First-principles data

| crystal | symmetry | theory | result |
|---|---|---|---|
| Cu6AgGa6 | Immm | DFT-r2SCAN | electrons per atom (filled shells, Ga 4p) 2.4; band centre from the Fermi level (filled shells, Ga 4p) -4.13 eV |
| C$_7$H$_6$N$_6$O$_2$ | P$\bar{1}$, No. 2 | r²SCAN+rVV10 | electrons per atom (filled shells, N 2p) 3.1; band centre from the valence band top (filled shells, N 2p) -5.05 eV |
| HoMn2Ge2 (holmium manganese germanide) | I4/mmm, #139 | DFT-r2SCAN | electrons per atom (filled shells, Ho 5d) 2.2; band centre from the Fermi level (filled shells, Ho 5d) -2.89 eV; electrons per atom (filled shells, Mn 3d) 5.6; band centre from the Fermi level (filled shells, Mn 3d) -3.10 eV; electrons per atom (filled shells, Ge 4s) 1.4; band centre from the Fermi level (filled shells, Ge 4s) -9.44 eV |
| InTlGeSe$_3$ | P2$_1$/m, No. 11 | r²SCAN+rVV10 | electrons per atom (filled shells, Ge 4s) 1.6; band centre from the valence band top (filled shells, Ge 4s) -7.67 eV; electrons per atom (filled shells, Ge 4p) 2.2; electrons per atom (filled shells, Se 4p) 4.5; band centre from the valence band top (filled shells, Se 4p) -2.85 eV |
| Sc2Al3Si2 | C2/m | DFT-r2SCAN | electrons per atom (filled shells, Sc 3d) 2.1; band centre from the Fermi level (filled shells, Sc 3d) -2.07 eV; electrons per atom (filled shells, Al 3p) 2.2; band centre from the Fermi level (filled shells, Al 3p) -4.09 eV; electrons per atom (filled shells, Si 3p) 3.1; band centre from the Fermi level (filled shells, Si 3p) -3.87 eV |
| K$_4$OI$_2$ | I4/mmm, No. 139 | r²SCAN+rVV10 | electrons per atom (filled shells, K 3p) 6.0; band centre from the valence band top (filled shells, K 3p) -14.16 eV; electrons per atom (filled shells, O 2p) 5.4; band centre from the valence band top (filled shells, O 2p) -0.45 eV; electrons per atom (filled shells, I 5p) 5.7; band centre from the valence band top (filled shells, I 5p) -3.47 eV |
| FeLuRbO$_3$ | Cmcm, No. 63 | r²SCAN+U | electrons per atom (filled shells, Fe 3d) 6.2; band centre from the valence band top (filled shells, Fe 3d) -4.18 eV; electrons per atom (filled shells, O 2p) 5.1; band centre from the valence band top (filled shells, O 2p) -3.61 eV |
| TiBiSbO$_6$ | P312, No. 149 | DFT-r2SCAN | electrons per atom (filled shells, Bi 6s) 1.8; band centre from the valence band top (filled shells, Bi 6s) -8.46 eV; electrons per atom (filled shells, Bi 6p) 1.2; band centre from the valence band top (filled shells, Bi 6p) -4.35 eV; electrons per atom (filled shells, Ti 3d) 1.9; band centre from the valence band top (filled shells, Ti 3d) -3.79 eV |
| TiZr$_3$In$_3$S$_8$ | R$\bar{3}$m, No. 166 | DFT-r2SCAN | electrons per atom (filled shells, S 3p) 4.6; band centre from the Fermi level (filled shells, S 3p) -4.20 eV |
| CoYGe | Pnma, No. 62 | DFT-r2SCAN | electrons per atom (filled shells, Y 4d) 2.2; band centre from the Fermi level (filled shells, Y 4d) -2.38 eV; electrons per atom (filled shells, Co 3d) 7.8; band centre from the Fermi level (filled shells, Co 3d) -1.96 eV; electrons per atom (filled shells, Ge 4s) 1.4; band centre from the Fermi level (filled shells, Ge 4s) -9.01 eV |
| Sc$_7$GeS$_5$ | Cmcm, No. 63 | DFT-r2SCAN | electrons per atom (filled shells, Sc 3d) 2.0; band centre from the Fermi level (filled shells, Sc 3d) -2.90 eV; electrons per atom (filled shells, Ge 4s) 1.4; band centre from the Fermi level (filled shells, Ge 4s) -8.74 eV; electrons per atom (filled shells, Ge 4p) 3.5; band centre from the Fermi level (filled shells, Ge 4p) -2.43 eV |
| NaLi3Zr2S6 | C2/m | DFT-r2SCAN | electrons per atom (filled shells, Zr 4d) 2.6; electrons per atom (filled shells, S 3p) 4.9; band centre from the valence band top (filled shells, S 3p) -1.88 eV |
| Sr5In2Bi | I4/mcm | DFT-r2SCAN | electrons per atom (filled shells, Bi 6p) 4.8; band centre from the Fermi level (filled shells, Bi 6p) -2.03 eV |
| LaGeI | P$\bar{3}$m1, No. 164 | r²SCAN+rVV10 | electrons per atom (filled shells, La 5d) 2.1; electrons per atom (filled shells, La 4f) 0.2; band centre from the Fermi level (filled shells, La 4f) -2.08 eV; electrons per atom (filled shells, Ge 4s) 1.3; band centre from the Fermi level (filled shells, Ge 4s) -8.76 eV; electrons per atom (filled shells, Ge 4p) 2.7 |
| InCo$_4$Ge$_6$ | I$\bar{4}$2m, No. 121 | DFT-r2SCAN | electrons per atom (filled shells, Ge 4s) 1.5; band centre from the Fermi level (filled shells, Ge 4s) -9.12 eV; electrons per atom (filled shells, Ge 4p) 2.7; band centre from the Fermi level (filled shells, Ge 4p) -4.29 eV |
| Ba2MgZn4Ga3 | P-4m2 | DFT-r2SCAN | electrons per atom (filled shells, Ba 5p) 6.0; band centre from the Fermi level (filled shells, Ba 5p) -13.39 eV; electrons per atom (filled shells, Zn 3d) 10; band centre from the Fermi level (filled shells, Zn 3d) -7.29 eV; electrons per atom (filled shells, Ga 4s) 1.6; band centre from the Fermi level (filled shells, Ga 4s) -5.96 eV |
| EuGe$_2$ | Cmmm, No. 65 | DFT-r2SCAN | electrons per atom (filled shells, Ge 4p) 2.7; band centre from the Fermi level (filled shells, Ge 4p) -3.32 eV |
| Sc$_2$BaO$_4$ | Pnma, No. 62 | DFT-r2SCAN | electrons per atom (filled shells, Ba 5p) 5.9; band centre from the valence band top (filled shells, Ba 5p) -10.46 eV; electrons per atom (filled shells, Sc 3d) 1.2; band centre from the valence band top (filled shells, Sc 3d) -2.12 eV; electrons per atom (filled shells, O 2p) 5.1; band centre from the valence band top (filled shells, O 2p) -1.63 eV |
| PtFeTa$_4$ | P4/mcc, No. 124 | DFT-r2SCAN | electrons per atom (filled shells, Ta 5d) 4.0; band centre from the Fermi level (filled shells, Ta 5d) -2.16 eV; electrons per atom (filled shells, Fe 3d) 6.8; band centre from the Fermi level (filled shells, Fe 3d) -2.42 eV; electrons per atom (filled shells, Pt 5d) 8.7; band centre from the Fermi level (filled shells, Pt 5d) -4.82 eV |
| C5H9CdClN2S3 | P-1 | r²SCAN+rVV10 | electrons per atom (filled shells, C 2p) 2.8; band centre from the valence band top (filled shells, C 2p) -4.94 eV; electrons per atom (filled shells, S 3p) 3.9; band centre from the valence band top (filled shells, S 3p) -2.61 eV; electrons per atom (filled shells, Cl 3p) 5.7; band centre from the valence band top (filled shells, Cl 3p) -1.80 eV |
| Zn$_2$RuLa$_2$ | C2/m, No. 12 | DFT-r2SCAN | electrons per atom (filled shells, La 5d) 2.5; band centre from the Fermi level (filled shells, La 5d) -1.87 eV; electrons per atom (filled shells, La 4f) 0.2; band centre from the Fermi level (filled shells, La 4f) -1.40 eV; electrons per atom (filled shells, Ru 4d) 7.6; band centre from the Fermi level (filled shells, Ru 4d) -1.85 eV |
| Co$_4$SrSi$_6$ | I$\bar{4}$2m, No. 121 | DFT-r2SCAN | electrons per atom (filled shells, Co 3d) 8.1; band centre from the Fermi level (filled shells, Co 3d) -2.39 eV; electrons per atom (filled shells, Si 3p) 2.8; band centre from the Fermi level (filled shells, Si 3p) -4.01 eV |
| FeK$_3$Se$_3$ | P2$_1$/c, No. 14 | r²SCAN+rVV10 | electrons per atom (filled shells, K 3p) 6.0; band centre from the valence band top (filled shells, K 3p) -13.51 eV; electrons per atom (filled shells, Fe 3d) 6.3; band centre from the valence band top (filled shells, Fe 3d) -3.55 eV; electrons per atom (filled shells, Se 4p) 5.1; band centre from the valence band top (filled shells, Se 4p) -1.49 eV |
| Al$_3$MgLa | I$\bar{4}$m2, No. 119 | DFT-r2SCAN | electrons per atom (filled shells, La 5d) 2.3; band centre from the Fermi level (filled shells, La 5d) -2.15 eV; electrons per atom (filled shells, La 4f) 0.1; band centre from the Fermi level (filled shells, La 4f) -1.55 eV; electrons per atom (filled shells, Al 3p) 2.4; band centre from the Fermi level (filled shells, Al 3p) -2.86 eV |